Simulation summary

r2SCAN predicts that Al<sub>2</sub>Ir<sub>3</sub>Nb (space group P4/mmm) has an electronic density of states at the Fermi level N(E<sub>F</sub>) of 0.28 per eV per atom. r2SCAN+rVV10 gives the (10-11) surface of Ti3Ru3SiP2 (space group P-62m) a workfunction of 3.72 eV. the RPA on formation and cohesion (on r2SCAN's orbitals) gives LaB<sub>2</sub>C (space group R-3m) a ΔE<sub>f</sub>^RPA of -0.46 eV per atom. PBEsol gives Ti<sub>4</sub>GeSiC<sub>2</sub> (space group P-6m2) an intrinsic resistivity at 300 K of 16.9 μΩ-cm. r2SCAN predicts that Mn<sub>2</sub>Li<sub>14</sub>S<sub>9</sub> (space group P-3) has a manganese electric field gradient (V<sub>zz</sub>) of -0.49 ×10²¹ V/m², a manganese electric field gradient (EFG) asymmetry parameter of 0.02, a size of the Mn NMR quadrupolar coupling C<sub>Q</sub> of 3.89 MHz and a highest Mn NQR frequency of 1.17 MHz. r2SCAN+rVV10 gives CrBi<sub>2</sub>Tl<sub>3</sub>S<sub>6</sub> (space group C2/m) a largest sphere-integrated spin magnetic moment of 2.77 μ_B. r2SCAN with HSE06 band edges gives interstitial V in V2O3(SeO4)2 (space group C2/c) a ZPL position for hole capture by a center of charge +2 of 2.08 eV, a relaxation energy E<sub>rel</sub> (hole capture, initial charge +2) of 1.43 eV and an average phonon energy ⟨ħω⟩ for hole trapping at a defect of charge +2 of 49 meV. r2SCAN + SOC gives electrons as charge carriers in AgYSrSeS<sub>2</sub> (space group Cmcm) a maximum power factor divided by relaxation time at 300 K of 5.0 ×10¹⁰ W/(m K² s), a maximum power factor divided by relaxation time at 600 K of 15 ×10¹⁰ W/(m K² s) and a maximum power factor divided by relaxation time at 900 K of 26 ×10¹⁰ W/(m K² s). HSE06 predicts that Ag2InSe3 (space group Fdd2) has a theoretical E<sub>g</sub> (with SOC) of 0.00 eV. HSE06 gives I<sub>O</sub> in non-crystalline O<sub>0.625</sub>Al<sub>0.25</sub>Hf<sub>0.125</sub> (remark: this method missed its lab check; a learned potential made the glass) a SD of vertical charge transition level from E<sub>VBM</sub> across defect sites (q: -1 → 0) of 0.76 eV. MVS gives AlIn<sub>4</sub>AgTe<sub>8</sub> (space group P-42m) a theoretical widest gap in the density of states around E<sub>F</sub> of 1.413 eV and a theoretical energy gap between occupied and unoccupied states of 1.413 eV. r2SCAN+rVV10 with HSE06 band edges predicts that Mg<sub>In</sub> in ZB InP (at the chemical potential limit most favorable to the defect) has a formation energy in the 0 charge state with the Fermi level at the valence band maximum of 1.18 eV and a formation energy in the -1 charge state with the Fermi level at the valence band maximum of 1.23 eV. GW (G0W0@r2SCAN) predicts that RuO<sub>4</sub> (space group C2/c) (external pressure of 1.5 GPa) has a theoretical band-gap energy of 4.50 eV. r2SCAN+rVV10 with HSE06 band edges gives Te<sub>Zn</sub> in Zn<sub>4</sub>TeSe<sub>3</sub> (space group P-43m) (at the chemical potential limit most favorable to the defect) a formation energy in the +3 charge state with the Fermi level at the valence band maximum of 2.02 eV, a formation energy in the +2 charge state with the Fermi level at the valence band maximum of 1.14 eV, a formation energy in the +1 charge state with the Fermi level at the valence band maximum of 1.52 eV, a formation energy in the 0 charge state with the Fermi level at the valence band maximum of 2.25 eV, a formation energy in the -1 charge state with the Fermi level at the valence band maximum of 3.87 eV and a formation energy in the -2 charge state with the Fermi level at the valence band maximum of 5.68 eV. HSE06 predicts that Li<sub>Cd</sub> in CdHgSeS (space group R3m) has a transition level ε(0/−) measured from the VBM of 0.03 eV and a transition level ε(0/−) measured down from the CBM of 0.66 eV. r2SCAN predicts that non-crystalline AlSiHfO<sub>x</sub>N<sub>y</sub> (Al:Si:Hf = 42:36:22, O:N = 79:21) (remark: a learned potential made the glass) has a static dielectric constant of 9.842.